Calculated properties

DFT (r2SCAN) gives Ho₃CuSnS₇ (P6₃) a distance to the next valence band of 0.00 eV. r2SCAN+rVV10 gives TlLaSiS4 (P21) a distance to the next valence band of 0.00 eV. r2SCAN+rVV10 gives C₂₃H₁₅BrO (P2₁) a distance to the next valence band of 0.07 eV. DFT (r2SCAN) gives BaGe₂F₆ (C2/c) a distance to the next valence band of 0.13 eV. r2SCAN+rVV10 gives C₁₇H₁₀BrNO₄ (P2₁) a distance to the next valence band of 0.00 eV. r2SCAN+rVV10 predicts that SrCaTe₂ (R-3m) has a distance to the next valence band of 0.00 eV. r2SCAN+rVV10 gives Na₂AgAsS₄ (I-4) a distance to the next valence band of 0.75 eV. DFT (r2SCAN) gives Li₂SmSbS₄ (P2/m) a distance to the next valence band of 1.51 eV.